{"compound": "MgP2", "space_group": "P43212", "system": "(101) face, terminated by Mg (out of MgP) over P (out of MgP) and P", "method": "r²SCAN", "position of filled surface states above the valence band edge [eV]": 0.40, "depth of empty surface states below the conduction band minimum [eV]": 0.70, "directionally averaged tensile surface stress [N/m]": 0.8}
{"compound": "Cu3Er2RbS5", "space_group": "Cmcm", "system": "(001) face, terminated by a half-occupied layer of RbCuS over S", "method": "r²SCAN", "remark": "4f levels left out", "position of filled surface states above the valence band edge [eV]": 0.41, "directionally averaged tensile surface stress [N/m]": 0.2}
{"compound": "CaBa4S5", "space_group": "R-3m", "system": "(10-110) face, terminated by CaBa4S5 over CaBa4S5", "method": "r2SCAN+rVV10", "position of filled surface states above the valence band edge [eV]": 0.14, "directionally averaged tensile surface stress [N/m]": 0.8}
{"compound": "Y4GeO8", "space_group": "Pnma", "system": "(110) face, terminated by O over YO, O and 2 O", "method": "r²SCAN", "position of filled surface states above the valence band edge [eV]": 1.06, "depth of empty surface states below the conduction band minimum [eV]": 1.24, "directionally averaged tensile surface stress [N/m]": 0.2}
{"compound": "Mo2ScTlO8", "space_group": "P-3m1", "system": "(10-10) face, terminated by O (out of MoO2) over MoO (out of MoO2) and 2 O", "method": "r²SCAN", "position of filled surface states above the valence band edge [eV]": 0.78, "directionally averaged tensile surface stress [N/m]": 0.3}
{"compound": "PtAg2F6", "space_group": "R-3", "system": "(01-12) face, terminated by F over Ag", "method": "r2SCAN+rVV10", "position of filled surface states above the valence band edge [eV]": 0.20, "directionally averaged tensile surface stress [N/m]": 0.3}
{"compound": "AgMg2InSe4", "space_group": "I-42m", "system": "(001) surface, ending in half a plane of Mg over 2 Se", "method": "r2SCAN+rVV10", "position of filled surface states above the valence band edge [eV]": 0.43, "directionally averaged tensile surface stress [N/m]": -0.7}
{"compound": "Rb5GeP3", "space_group": "Pnma", "system": "(101) face, terminated by RbP over 2 Rb", "method": "r2SCAN+rVV10", "position of filled surface states above the valence band edge [eV]": 0.24, "directionally averaged tensile surface stress [N/m]": 0.4}